Simulation summary

According to r²SCAN+rVV10 shifted to the HSE06 gap, C4H7ClN2Na2O4S in Imma has a RI at 589 nm (along a) of 1.54, a refractive index at 589 nm for light polarized along b of 1.86 and a n (E ∥ c, λ = 589 nm) of 1.94.

At the r²SCAN shifted to the HSE06 gap level, black dioptase (CuSiO3) in R-3 shows a refractive index at 589 nm (E ⊥ c) of 1.58 and a n (E ∥ c, λ = 589 nm) of 1.65.

According to r²SCAN shifted to the HSE06 gap, KCuPO4 in Cmce has a RI at 589 nm (along a) of 1.75, a refractive index at 589 nm for light polarized along b of 1.63 and a n (E ∥ c, λ = 589 nm) of 1.70.

At the r²SCAN shifted to the HSE06 gap level, AlCo2SbTa2 in I-42d, no. 122 shows a refractive index at 589 nm (E ⊥ c) of 5.76 and a n (E ∥ c, λ = 589 nm) of 5.94.

At the r²SCAN shifted to the HSE06 gap level, B15Bi2K7O30Sr in R32, no. 155 shows a refractive index at 589 nm (E ⊥ c) of 1.61 and a n (E ∥ c, λ = 589 nm) of 1.62.

At the r²SCAN shifted to the HSE06 gap level, BiPdSbO6 in P312 shows a refractive index at 589 nm (E ⊥ c) of 2.81 and a n (E ∥ c, λ = 589 nm) of 2.75.

According to r²SCAN+rVV10 shifted to the HSE06 gap, Se3Sr in Pc, no. 7 has a refractive index (589 nm, nearly ⊥ ab plane) of 2.76, a refractive index at 589 nm for light polarized along b of 2.75 and a n(589 nm) at 4° from the a axis of 4.12.

At the r²SCAN+rVV10 shifted to the HSE06 gap level, BaCuS2ScTe in Cmcm, no. 63 shows a RI at 589 nm (along a) of 3.02, a refractive index at 589 nm for light polarized along b of 2.88 and a n (E ∥ c, λ = 589 nm) of 3.50.

According to r²SCAN+rVV10 shifted to the HSE06 gap, C14H9N3O3 in P21 has a 589 nm refractive index for polarization 43° off the c-axis of 1.82, a refractive index at 589 nm for light polarized along b of 1.99 and a n(589 nm) at 39° from the a axis of 2.04.

According to r²SCAN+rVV10 shifted to the HSE06 gap, RbSn2BrCl4 in I4/mcm has a refractive index at 589 nm (E ⊥ c) of 2.24 and a n (E ∥ c, λ = 589 nm) of 2.04.

According to r²SCAN+U+rVV10 shifted to the HSE06 gap, Br6FeRbY in C2, no. 5 has a 589 nm refractive index for polarization 15° off the c-axis of 1.80, a refractive index at 589 nm for light polarized along b of 1.83 and a n(589 nm) at 16° from the a axis of 1.83.

According to r²SCAN shifted to the HSE06 gap, H7Li3Ru in P42/mnm, no. 136 has a refractive index at 589 nm (E ⊥ c) of 2.02 and a n (E ∥ c, λ = 589 nm) of 2.08.

At the r²SCAN+rVV10 shifted to the HSE06 gap level, Rb2Cd5As4 in Cmcm shows a RI at 589 nm (along a) of 3.87, a refractive index at 589 nm for light polarized along b of 4.01 and a n (E ∥ c, λ = 589 nm) of 3.74.

According to r²SCAN shifted to the HSE06 gap, SmVO4 (samarium vanadate) in I41/amd, no. 141 has a refractive index at 589 nm (E ⊥ c) of 2.00 and a n (E ∥ c, λ = 589 nm) of 2.18.

According to r²SCAN+rVV10 shifted to the HSE06 gap, BaBrSeTl in R-3m, no. 166 has a refractive index at 589 nm (E ⊥ c) of 2.53 and a n (E ∥ c, λ = 589 nm) of 2.52.

At the r²SCAN shifted to the HSE06 gap level, BaCu4Se3 in Cmcm, no. 63 shows a RI at 589 nm (along a) of 3.66, a refractive index at 589 nm for light polarized along b of 3.35 and a n (E ∥ c, λ = 589 nm) of 3.37.

At the r²SCAN+rVV10 shifted to the HSE06 gap level, C14H8MnN8 in C2/c, no. 15 shows a n(589 nm) at 44° from the a axis of 1.64, a refractive index at 589 nm for light polarized along b of 1.85 and a 589 nm refractive index for polarization 43° off the c-axis of 1.92.

According to r²SCAN+U shifted to the HSE06 gap, Ag2CrGaO4 in P-3m1, no. 164 has a refractive index at 589 nm (E ⊥ c) of 2.50 and a n (E ∥ c, λ = 589 nm) of 2.42.

At the r²SCAN shifted to the HSE06 gap + SOC level, F6HgSiTl2 in C2/m, no. 12 shows a refractive index at 589 nm normal to the ab plane of 1.87, a refractive index at 589 nm for light polarized along b of 2.02 and a RI at 589 nm (along a) of 2.09.

At the r²SCAN shifted to the HSE06 gap level, Ca2N2Sr in P-3m1, no. 164 shows a refractive index at 589 nm (E ⊥ c) of 2.39 and a n (E ∥ c, λ = 589 nm) of 2.46.

According to r²SCAN+rVV10 shifted to the HSE06 gap, C12H9ClN4O6 in P21, no. 4 has a n(589 nm) at 21° from the a axis of 1.65, a 589 nm refractive index for polarization 26° off the c-axis of 2.08 and a refractive index at 589 nm for light polarized along b of 2.22.

According to r²SCAN+U shifted to the HSE06 gap, BaNiO6Se2 in Pnma, no. 62 has a RI at 589 nm (along a) of 1.93, a refractive index at 589 nm for light polarized along b of 1.96 and a n (E ∥ c, λ = 589 nm) of 1.87.

According to r²SCAN shifted to the HSE06 gap, BiCdClS2 in Pnma, no. 62 has a RI at 589 nm (along a) of 2.79, a refractive index at 589 nm for light polarized along b of 3.11 and a n (E ∥ c, λ = 589 nm) of 2.89.

At the r²SCAN+U+rVV10 shifted to the HSE06 gap level, Cl8FeMn3 in C2/m, no. 12 shows a n(589 nm) at 19° from the a axis of 1.83, a 589 nm refractive index for polarization 52° off the c-axis of 1.89 and a refractive index at 589 nm for light polarized along b of 1.89.